- chalcopyrite BeSnP2, tin antisite on the beryllium site, optimal growth conditions for forming the defect: r2SCAN with HSE06 band edges (remark: further charges may be stable) formation energy at the VBM for charge state +2 -0.55 eV, formation energy at the VBM for charge state +1 0.95 eV, formation energy at the VBM for charge state 0 2.56 eV
- Cu6NbVTe8 (space group P-42m, no. 111), molybdenum incorporated on the vanadium sublattice, optimal growth conditions for forming the defect: r2SCAN+rVV10 with HSE06 band edges (remark: further charges may be stable) formation energy at the VBM for charge state +1 -0.35 eV, formation energy at the VBM for charge state -1 2.02 eV